First-principles data

r²SCAN+rVV10 run on CrVSe₄ (space group P6̄m2) finished: Cr-site Vzz = -4.37 ×10²¹ V/m², quadrupole asymmetry parameter for chromium = 0.72, absolute value of eQV_zz/h at the chromium nucleus = 15.9 MHz, highest zero-field quadrupole resonance frequency of the Cr nuclei = 8.59 MHz, V-site Vzz = -5.45 ×10²¹ V/m², quadrupole asymmetry parameter for vanadium = 0.03
r2SCAN run on HfZrCuZn (space group F4̄3m) finished: magnetization M = 0.0 μB per atom
r²SCAN+rVV10 run on Na2Tl2P2Se6 (space group C2/m) finished: energy above hull (E_hull) = 69 meV atom⁻¹, E_coh = 3.07 eV atom⁻¹, D_calc = 4.83 g/cc, ΔEf with SOC = -0.523 eV atom⁻¹
HSE06 run on Sc₂CO (space group R3̄m) finished: theoretical minimum vertical gap between the valence and conduction bands = 1.00 eV, theoretical band-gap energy (incl. SOC) = 0.38 eV, theoretical minimum direct band gap with spin-orbit coupling = 1.00 eV
r2SCAN run on M-LiTa₃O₈, hole self-trapping finished: trapping energy E_trap = 0.77 eV, level position above the VBM = 2.17 eV, lattice distortion energy = 1.40 eV, hopping activation energy Ea = 0.32 eV
r²SCAN with HSE06 band edges run on BaPr2Sc2O7 (space group P42/mnm), Sc vacancy, in the growth that favours it most finished: defect formation enthalpy with the Fermi energy at midgap = 1.65 eV
r2SCAN run on ZnSiP (space group C2/m), evaluated at temperature T = 600 K finished: phonon thermal conductivity in the a direction inside one 100 nm grain = 6.3 W/(m K), intragrain lattice thermal conductivity along b for a grain size of 100 nm = 7.1 W/(m K), c-axis κph within one 100 nm crystallite = 1.5 W/(m K)
r2SCAN run on Ti₂MnCu (space group P4/mmm) finished: average volume per atom = 14 Å3/atom
r²SCAN with HSE06 band edges run on HfZr3O8 (space group P1), Nb on Hf's site finished: unpaired-electron count n_unp at a net charge of +1 = 0.00, unpaired-electron count n_unp at a net charge of 0 = 1, unpaired-electron count n_unp at a net charge of -1 = 2
PBEsol run on Eu₂Zn₇Al (space group P4̄m2), uniaxial strain ε = +1% along [110] finished: unit-cell edge length a = 4.196 Å, c lattice constant = 10.56 Å, D_calc = 7.040 g/cc, mean NN distance = 2.631 Å, shortest Al–neighbor distance in the first coordination shell = 2.549 Å, maximum distance from Al to its first-shell neighbors = 2.549 Å
r2SCAN run on YNiAl₄ (space group Pmma) finished: bulk resistivity times mean free path along the axis where the product is largest = 23.9 ×10⁻¹⁶ Ω m²
PBEsol run on CaLi₂InS₄ (space group I4̄2m) (remark: doubtful: the cell is unstable against strain in DFT) finished: elastic stiffness constant C11 = 0.28 GPa, elastic stiffness constant C12 = 93.71 GPa, elastic stiffness constant C13 = 28.19 GPa, elastic stiffness constant C33 = 54.46 GPa, elastic stiffness constant C44 = 9.96 GPa